DFT results

r2SCAN, static, by perturbation theory gives Rb2SSeTe in Cc a powder-averaged static d of 257.73 pm/V and a largest static d for like polarisations of 569.28 pm/V.
r2SCAN shifted to the HSE06 gap gives arsenopyrite-type P2Rh in P21/c a refractive index at 589 nm (at 15° from a) of 4.65, a refractive index at 589 nm (along b) of 4.91 and a refractive index at 589 nm (at 37° from c) of 5.12.
HSE06 + spin-orbit coupling gives Si2Te3S in Cm a undoped conductivity over relaxation time (best conducting, 900 K) of 0.0022 ×10¹⁸ per Ω m s, a undoped conductivity over relaxation time (second, 900 K) of 0.0013 ×10¹⁸ per Ω m s and a undoped conductivity over relaxation time (third, 900 K) of 0.0012 ×10¹⁸ per Ω m s.
r2SCAN predicts that SrNi2In in R3m has a colour CIELAB (L*) of 79, a colour CIELAB (a*) of 6, a colour CIELAB (b*) of 5 and a colour CIELAB (C*) of 7.
r2SCAN gives CdMg4S4Se in I-4m2 a volume of 23.9 Å³ per atom.
r2SCAN + spin-orbit coupling predicts that Y6NiBr10 in P-1 (remark: The undoped crystal's own electrons and holes change the coefficient by 10 μV/K or more up to 10¹⁹ per cm³ at 600 K and up to 10²⁰ at 900 K, and the second set's often at heavier doping and lower temperature too. Those values, of which some even have their sign reversed, hang on the gap, and on giving electrons and holes the same relaxation time. r2SCAN usually makes a gap too narrow. HSE06 gives these bands a gap of 0.86 eV) has a undoped conductivity over relaxation time (300 K) of 4e-05 ×10¹⁸ per Ω m s, a undoped conductivity over relaxation time (600 K) of 0.033 ×10¹⁸ per Ω m s and a undoped conductivity over relaxation time (900 K) of 0.36 ×10¹⁸ per Ω m s.
r2SCAN with HSE06 band edges predicts that N at the O position (NO) in Ba2O6SrW in R-3 has a zero phonon line (electron capture at charge 0) of 2.57 eV, a relaxation energy (electron capture at charge 0) of 1.64 eV, a mean phonon energy (electron capture at charge 0) of 44 meV, a lower bound on the Huang Rhys factor (electron capture at charge 0) of 37.4, a classical barrier to nonradiative capture (electron capture at charge 0) of 0.13 eV and an emission peak if radiative (electron capture at charge 0) of 0.93 eV.
r2SCAN predicts that O6PaRa2Sr in C2/m has a field gradient Vzz (Ra) of 13.1 ×10²¹ V/m², a field gradient's asymmetry (Ra) of 0.92, a field gradient Vzz (Sr) of -2.20 ×10²¹ V/m², a field gradient's asymmetry (Sr) of 0.15, a quadrupole coupling size (Sr) of 16.2 MHz and a highest NQR line (Sr) of 2.70 MHz.
r2SCAN+U gives Ni18MnO20 in I4/mmm a volume of 9.3 Å³ per atom.
r2SCAN gives HfNi5As in P4/mmm a volume of 12.9 Å³ per atom.
r2SCAN gives AlPd5Sn in P4/mmm an interband ε2 (0.5 eV) of 20, an interband ε2 (0.75 eV) of 28, an interband ε2 (1 eV) of 51, an interband ε2 (1.25 eV) of 40, an interband ε2 (1.5 eV) of 24 and an interband ε2 (2 eV) of 15.
r2SCAN+U predicts that 12R-Rb2LiFeF6 in R-3m has a nearest neighbours (Fe–F) of 1.93 Å, a nearest neighbours (Li–F) of 2.00 Å and a nearest neighbours (Rb–F) of 2.85 Å.
r2SCAN gives a neutral Ga vacancy in Ca2AgGa7 in P-4m2 a change of the net moment by a vacancy of 0.00 μB.
HSE06 gives C8KO8Y in P4/mcc a calculated band gap of 3.71 eV.
HSE06 gives interstitial H in YSnF7 in P21/c a transition level above valence band (+1/-1) of 5.81 eV and a transition level below conduction band (+1/-1) of 1.86 eV.
r2SCAN with HSE06 band edges gives Mg at the Er position (MgEr) in Er3NdS6 in P21/m (crystallographic site 2e at (0.16, 0.25, 0.59), synthesis conditions most favoring the defect) (remark: further charges may be stable) a formation energy with Fermi level at valence band top (charge +1) of 0.99 eV and a formation energy with Fermi level at valence band top (charge -1) of 1.28 eV.
PBEsol predicts that Sc3AuIn2Al3 in P-62m has a density of states within about 0.2 eV of the Fermi level of 0.432 states/eV per atom, a shear modulus (Hill average) of 56.19 GPa, a Young's modulus (Hill average) of 140.1 GPa, an elastic constant C11 of 151.9 GPa, an elastic constant C12 of 52.70 GPa and an elastic constant C13 of 66.90 GPa.
r2SCAN gives Ir6MoTi in P4/mmm a states at the Fermi level of 0.32 per eV per atom.
r2SCAN gives CaZnOS in P63mc a largest longitudinal e of 0.61 C/m², a largest longitudinal d of 9.0 pC/N, a largest shear d of 14.9 pC/N, a size of hydrostatic d of 2.5 pC/N, a largest longitudinal g of 87.8 mV m/N and a largest thickness coupling k2 of 3.1 %.
r2SCAN+rVV10 gives Cs2I5In in I4mm a mean Bader charge (Cs) of 0.85 e, a mean Bader charge (In) of 1.17 e and a mean Bader charge (I) of -0.57 e.
r2SCAN predicts that Ca2TaPt3Si4 in P-4m2 has an absorption of a small sphere in water (400 to 700 nm) of 20 μm²/μm³ and an absorption of a small sphere in water (700 to 1350 nm) of 5.4 μm²/μm³.
r2SCAN gives CaP in P-62m an electron mass (in the ab plane) of 2.7 m_e and an electron mass (along c) of 0.12 m_e.
r2SCAN gives AlPd6Sn2 in P-62m a shear modulus of 34.9 GPa, a Young's modulus of 96.9 GPa, a Poisson ratio of 0.39, a density of 10.3 g/cm³, a hydrostatic bulk modulus of 133 GPa and a universal anisotropy index of 3.9.
r2SCAN+rVV10 predicts that Cs3Ge2Cl9 in P3m1 has a mean Bader charge (Cs) of 0.88 e, a mean Bader charge (Ge) of 1.52 e and a mean Bader charge (Cl) of -0.63 e.
r2SCAN predicts that GaGe3Ir4La2 in P-4m2 (remark: metallic, and in good metals electrons carry most of the heat) has a bulk over shear modulus of 3.29, a longitudinal sound speed of 4.35 km/s, a transverse sound speed of 2.02 km/s, a mean sound speed of 2.28 km/s, a Debye temperature of 255 K and a minimum lattice thermal conductivity of 0.66 W/(m K).
r2SCAN+rVV10 predicts that Ag2AuK2 in Immm has a shear modulus of 14 GPa and a Young's modulus of 36 GPa.
MACE-MPA-0 (machine-learned potential) predicts that a neutral Mn-on-As antisite (MnAs) in AsCsMn in P4/nmm (24-atom cell, chemical potentials of the pure elements) (remark: doubtful: it relaxed to a cell whose proportions differ from the given one's by over 8%) has a defect formation energy of 3.64 eV.
r2SCAN gives Sn2SrZn2 in P21/m a volume of 24.3 Å³ per atom.
OFR2 predicts that S at the N position (SN) (site 2 of 2) in MgNSc3 in P1 (site fraction 1/6) (remark: doubtful: it includes the strain energy of another functional's geometry) has a substitution energy of 0.84 eV.
MS-PBEl gives FeNi6Zn in P4/mmm a density of states within about 0.2 eV of the Fermi level of 0.485 states/eV per atom, a spin polarisation near the Fermi level of -27.98 % and a largest spin moment on one atom of 2.995 μB.
r2SCAN gives monoclinic PdSe2 (at T = 300 K) a median free path (heat carriers) of 48 nm, a median speed (heat carriers) of 1.9 km/s and a median lifetime (heat carriers) of 24 ps.
r2SCAN+rVV10 gives FeMoTe2 in P3m1 an energy above hull of 174 meV/atom, a cohesive energy of 4.04 eV/atom, a density of 7.28 g/cm³ and a formation energy with spin-orbit coupling of -0.047 eV/atom.